Computed values

DFT-r2SCAN run on AlLa4Zn3 (R-3m, no. 166) finished: Drude plasma frequency = 3.46 eV, RMS Fermi velocity = 3.32 ×10⁵ m/s, ρ0λ product = 15.9 ×10⁻¹⁶ Ω m², minimum plasma frequency = 3.22 eV, maximum Drude plasma frequency = 3.57 eV, resistivity–mean free path product along the best axis = 14.9 ×10⁻¹⁶ Ω m²
DFT-r2SCAN run on AuMn4Pd5 (C2/m, no. 12) finished: Drude plasma frequency = 3.21 eV, RMS Fermi velocity = 5.74 ×10⁵ m/s, ρ0λ product = 29.9 ×10⁻¹⁶ Ω m², minimum plasma frequency = 2.70 eV, maximum Drude plasma frequency = 3.81 eV, resistivity–mean free path product along the best axis = 23.9 ×10⁻¹⁶ Ω m²